| Crystal | Symmetry | System | Functional | Remark | Result |
|---|---|---|---|---|---|
| Sr3NiIn3 | C2/m | - | r2SCAN meta-GGA | - | cell volume per atom 31 Å^3/atom |
| scheelite-type MoSrO4 | - | T/K = 600 | r2SCAN meta-GGA | - | median free path of the heat carriers 7.2 nm; median group speed of heat-conducting phonon modes 2.5 km s⁻¹; median relaxation time τ of the heat carriers 2.7 ps |
| Bi4Ni4Zr3 | I-42m, tetragonal | T/K = 600 | r2SCAN meta-GGA | - | frequency at which the normalised accumulated lattice thermal conductivity reaches 50% 40 cm⁻¹; frequency at which the normalised accumulated lattice thermal conductivity reaches 90% 101 cm⁻¹ |
| PdTi4S8 | R-3m | - | r2SCAN meta-GGA | - | density of states at the Fermi energy 0.39 per eV per atom |
| C38-type AlMnGe | - | - | r2SCAN meta-GGA | - | lattice vibrational free energy at 50 K 40 meV/atom; lattice vibrational free energy at 100 K 38 meV/atom; lattice vibrational free energy at 200 K 25 meV/atom; lattice vibrational free energy at 298 K 2 meV/atom; lattice vibrational free energy at 600 K -110 meV/atom; lattice vibrational free energy at 1000 K -318 meV/atom |
| Cu2InAlS4 | I-4 | holes | HSE06 + SOC | - | (S²σ/τ)_max at room temperature 22 ×10¹⁰ W/(m K² s); (S²σ/τ)_max at T = 600 K 52 ×10¹⁰ W/(m K² s); (S²σ/τ)_max at T = 900 K 71 ×10¹⁰ W/(m K² s) |
| Ga4PdCa | Pmma, orthorhombic | - | r2SCAN meta-GGA | - | plasma frequency 4.52 eV; rms Fermi velocity ⟨v_F²⟩^(1/2) 6.57 ×10⁵ m/s; product of resistivity and mean free path 17.4 ×10⁻¹⁶ Ω m²; smallest principal plasma frequency 4.29 eV; maximum plasma frequency 4.72 eV; product of resistivity and electron mean free path along the most favourable axis 16.8 ×10⁻¹⁶ Ω m² |
| amorphous Hf20Zr9.3Si4O66.7 | - | - | r²SCAN+rVV10 | a learned potential made the glass | Cahill-Watson-Pohl minimum thermal conductivity at room temperature 0.97 W m-1 K-1; high-T Cahill-Watson-Pohl minimum thermal conductivity 1.1 W m-1 K-1; longitudinal sound velocity vl 5.05 km s⁻¹; shear wave speed 2.68 km s⁻¹ |
| GaCr3V4 | P4/mmm, tetragonal | - | r2SCAN meta-GGA | - | mean V spin magnetic moment including the spin polarization it induces 1.02 Bohr magnetons |
| AuNa3O2 | P4_2/mnm, tetragonal | - | r2SCAN meta-GGA | - | average frequency weighted by the Na partial VDOS 193 cm⁻¹; average frequency weighted by the Au partial VDOS 90 cm⁻¹; average frequency weighted by the O partial VDOS 385 cm⁻¹ |
| fluorite CaF2 | - | nearest-neighbor V_{F}–La_{Ca} pair | r2SCAN meta-GGA | - | binding energy Eb (positive means attraction) for (La_{Ca}–V_{F}) (q = +1) formed from La_{Ca} (q = +1) + V_{F} (q = 0) 0.15 eV; binding energy Eb (positive means attraction) for (La_{Ca}–V_{F}) (q = 0) formed from La_{Ca} (q = +1) + V_{F} (q = -1) 0.99 eV; binding energy Eb (positive means attraction) for (La_{Ca}–V_{F}) (q = -1) formed from La_{Ca} (q = 0) + V_{F} (q = -1) 0.69 eV |
| MoV2Ge2 | P4/mbm, tetragonal | - | DFT-LDA | - | enthalpy of formation -0.2 eV atom⁻¹ |
| Ca4N2S(130) | Cmcm, orthorhombic | CaS termination above 2 Ca, from the bulk band edges | HSE06 hybrid DFT | - | VBM depth below vacuum 3.6 eV |
| monoclinic HfO2 | P2_1/c, monoclinic | point defect Ta_{i} | r²SCAN with HSE06 band edges | - | zero-phonon line energy E_ZPL for capture of a hole by the defect with charge +3 2.96 eV; structural relaxation energy after a defect of charge +3 captures a hole 1.04 eV; free-to-bound emission peak (radiative hole capture, initial q = +3) 1.92 eV; emission FWHM at room temperature for hole capture in charge state +3 0.65 eV |
| AlScBa2Se5 | Cmc2_1, orthorhombic | T/K = 300 | r²SCAN+rVV10 | - | median group speed of heat-carrying modes in the direction of best heat conduction 1.4 km s⁻¹; median relaxation time τ of the heat carriers in the direction of maximum thermal conductivity 8.9 ps |
| NiLaSb2 | I4/mmm, tetragonal | - | r2SCAN meta-GGA | - | dNN(Ni–Sb) 2.54 Å; distance between nearest antimony atoms 3.13 Å; dNN(La–Ni) 3.30 Å |
| MnNaP | P4/nmm, tetragonal | - | r2SCAN meta-GGA | - | bulk modulus K 45 GPa |
| Rh5Ba2Ge4 | Fmmm, orthorhombic | - | r2SCAN meta-GGA | - | mean atoms-in-molecules (AIM) basin volume for Ba 24.7 Å³; mean atoms-in-molecules (AIM) basin volume for Rh 20.2 Å³; mean atoms-in-molecules (AIM) basin volume for Ge 17.1 Å³ |
| Hf6TiSb2 | P-62m | - | r2SCAN meta-GGA | - | N(EF) with SOC 0.34 per eV per atom |
| GaFeSr2O5 | Cmc2_1, orthorhombic | T/K = 300 | r²SCAN+U | - | cubic anharmonic force as a percentage of the harmonic force at classical thermal displacements 17; 4ph percentage of the scattering rate of heat-carrying modes 12; percent of lattice heat conduction due to interband phonon tunneling 18 |
| RhScBaO6 | P-31c, trigonal | -3% (0001) biaxial strain, out-of-plane dimension fixed | PBEsol+DMFT | - | max. long-lived d moment (PM state) 0.597 Bohr magnetons; highest instantaneous on-site magnetic moment of the d electrons 1.650 Bohr magnetons; ratio of the quasiparticle effective mass to the band mass 1.425 |
| NiVNb2 | Ama2, orthorhombic | +1.6% strain along the [010] axis, no transverse cell relaxation | HSE06 hybrid DFT | - | calculated E_gap 0.0 eV |
| SnInZn | P-1, triclinic | - | r2SCAN meta-GGA | - | unscreened Drude plasma energy 8.02 eV; lowest of the three principal unscreened plasma energies 7.42 eV; energy of the lowest-lying plasmon 12.27 eV; plasmonic figure of merit −ε′/ε″ at 633 nm 1.6; solar absorptivity of the opaque material 15 %; luminous transmittance T_lum for a 10 nm thin film 12 % |
| Ni5Pt6Sb | Immm | - | r2SCAN meta-GGA | - | Bader partial charge averaged over Ni sites 0.42 e; Bader partial charge averaged over Pt sites -0.50 e; Bader partial charge averaged over Sb sites 0.91 e |